{"compound": "scandium indium aluminum nitride Sc2InAlN4", "space_group": "Cmmm", "method": "DFT-LDA", "softest optical mode frequency at q = 0 (negative if unstable) [cm⁻¹]": 139.1}